First-principles data

formula, symmetry, functional, result
Hf2InC MAX phase, P63/mmc, LDA, unit cell volume 134.0 Å³; number of atoms in the cell 8; volume per atom 16.75 Å³
TaNbO5, Pm, PBE, cell volume V (Z = 1) 98.48 Å³; volume per atom 14.07 Å³